{"formula": "Ba2PrSbO6", "sg": "R-3", "case": "holes", "xc": "DFT-HSE06", "maximum PF/τ at room temperature [×10¹⁰ W/(m K² s)]": 27, "maximum PF/τ at 600 K [×10¹⁰ W/(m K² s)]": 39, "maximum PF/τ at 900 K [×10¹⁰ W/(m K² s)]": 45}